| Crystal | Space group | Functional | Lowest zone-center optical phonon frequency (negative if imaginary) [1/cm] |
|---|---|---|---|
| AgCuZnSiS4 | No. 82 | HSE03+SOC | 63.89 |